CoSi$_{2}$ on an AlGaSb$_{2}$(001) substrate; r²SCAN; interface energy: 1.53 J/m²
O$_{8}$ScTe$_{2}$V (P2$_{1}$/c); r2SCAN+rVV10; bulk modulus: 50 GPa
HfIr$_{7}$ (Fm$\bar{3}$m); r²SCAN; shear modulus: 209 GPa; Young's modulus: 519 GPa; Poisson ratio: 0.24; density: 21.5 g/cm³; hydrostatic bulk modulus: 335 GPa; universal anisotropy index: 0.31
ordered Sn$_{0.5}$Ge$_{0.5}$O$_{2}$ (Pmmm), +1.5% uniaxial deformation along [100]; r²SCAN; lowest optical phonon at the zone centre (negative if imaginary): 95.22 cm⁻¹
O$_{4}$Sn$_{2}$Ti (P4$_{2}$/mbc), substitutional vanadium on the Ti site, in the growth regime where the defect forms most readily; r2SCAN with HSE06 band edges; formation energy with Fermi level at valence band top (charge +1): -0.12 eV; formation energy with Fermi level at valence band top (charge 0): 0.18 eV; formation energy with Fermi level at valence band top (charge -1): 1.08 eV
O$_{5}$PTa (Cc); r²SCAN (remark: without LO-TO splitting); highest zone-center phonon: 1171 cm-1
Ba$_{2}$Na$_{3}$O$_{18}$SrTa$_{3}$Ti$_{3}$ (P3m1); r²SCAN; electronic permittivity by r2SCAN: 5.18
Bi2Te3 (R3m); r2SCAN+rVV10 and r2SCAN; electron Frohlich coupling: 0.278; electron polaron binding: 4.1 meV; electron polaron mass: 0.12 m_e; hole Frohlich coupling: 0.379; hole polaron binding: 5.6 meV; hole polaron mass: 0.23 m_e
Ir$_{7}$Sn (Fm$\bar{3}$m), using the Pt$_{7}$Sn cell parameters; GGA-PBEsol; bulk modulus: 247 GPa
Ca2LaMg9 (R-3m); r²SCAN; interband ε2 (0.5 eV): 96; interband ε2 (0.75 eV): 70; interband ε2 (1 eV): 44; interband ε2 (1.25 eV): 32; interband ε2 (1.5 eV): 18; interband ε2 (2 eV): 10
Sr2MgWN4 (Pmmn); r²SCAN; calculated least direct gap: 2.11 eV; calculated band gap with spin-orbit coupling: 2.08 eV
Rb2VCl3F (Immm), +2.4% uniaxial strain along [001]; r²SCAN (remark: not the ground state); lowest optical phonon at the zone centre (negative if imaginary): 48.25 cm⁻¹
IrPtSi$_{2}$Sr$_{2}$ (P$\bar{4}$m2); rSCAN (remark: doubtful: it includes the strain energy of another functional's geometry); formation energy: -0.8 eV/atom
Ca$_{2}$P$_{2}$Sr (P$\bar{3}$m1), O$_\text{P}$ defect; r2SCAN+rVV10 with HSE06 band edges; transition level above valence band (+1/0): 1.81 eV; transition level below conduction band (+1/0): 0.51 eV
Sc2Ni2Ga3 (C2/m); r²SCAN; mean Bader charge (Sc): 1.53 e; mean Bader charge (Ni): -1.03 e; mean Bader charge (Ga): -0.34 e
FeN$_{2}$Sr$_{2}$ (C2/m); r²SCAN; distance to the next valence band of its spin: 0.31 eV
CeMgS$_{3}$Tl (Pnma); r2SCAN+rVV10; electrons per atom (filled shells, S 3p): 4.9; band centre from the valence band top (filled shells, S 3p): -3.10 eV
BaO$_{3}$Ti (C2/m); r²SCAN; mean Bader basin volume (Ba): 25.4 Å³; mean Bader basin volume (Ti): 7.8 Å³; mean Bader basin volume (O): 16.3 Å³
Al$_{4}$Cr (I4/m); r²SCAN; log moment slope with log volume: 1.67; hydrostatic bulk modulus: 91.7 GPa
NiRhGe (Pnma); r²SCAN; field gradient Vzz (Ge): 3.30 ×10²¹ V/m²; field gradient's asymmetry (Ge): 0.12; quadrupole coupling size (Ge): 15.7 MHz; highest NQR line (Ge): 2.61 MHz
BaCa2(AsO4)2 (R-3m); HSE; magnetic moment: 0.0 μB/atom
AuCaGa$_{6}$ (100) surface (P4/mmm), outermost layer 4 Ga, subsurface CaAuGa$_{2}$; r²SCAN; work function: 4.6 eV
Ca$_{4}$I$_{5}$P (C2/m); optB88-vdW; calculated band gap: 2.1 eV
a-Se-Te-Ge (36 at.% Te and 24 at.% Ge, balance Se); r2SCAN with HSE06's shift (remark: a learned potential made the glass); refractive index at 1550 nm: 3.087